Cs₃BS₃ (P2₁/c) by r2SCAN+rVV10 -> average Bader volume of Cs 37.8 Å^3, average Bader volume of B 4.6 Å^3, average Bader volume of S 35.8 Å^3